According to HSE06@PBE, 2H-SnS2 in P-3m1 has a computed E_g of 2.04 eV. Experiment gives it a band gap of 2.3 eV (hexagonal).
According to r2SCAN meta-GGA, BaAc2PtO5 in P4/mbm has an atomic volume of 16.9 Å³/atom.
According to r2SCAN meta-GGA, Li3Pd in Fm-3m has a lowest principal value of ρ_e-ph at 300 K from the r2SCAN functional of 10.77 μΩ-cm.
At the r2SCAN meta-GGA level, potassium barium oxide (K2Ba2O3) in I213 shows a magnetic moment of 0.00 Bohr magnetons per atom.
At the DFT (PBE) level, ordered Ba0.5Sr0.5Hf0.5Ti0.5O3 in F-43m (remark: doubtful: the cell and its end members may not have kept one structure) shows a ΔH_mix relative to BaSrTi2O6 (Fm-3m) and BaSrHf2O6 (Fm-3m) of 2.658 meV atom⁻¹.
According to DFT (PBE), intermetallic La5IrPb3 in P63/mcm has a computed E_g of 0.00 eV.
At the r²SCAN+rVV10 level, chromium vanadium oxide (CrVO5) in Pnma shows a formation enthalpy of -2.18 eV atom⁻¹.
According to DFT (PBEsol), the (10-10) surface of ordered ScIn0.5Ga0.5O3 in P-3m1 (5.8 Å film) has a mean distance to the closest neighbouring atom of 1.992 Å, a slab thickness d between the centres of the outermost atoms of 4.827 Å and a minimum nearest-neighbour distance of 1.904 Å.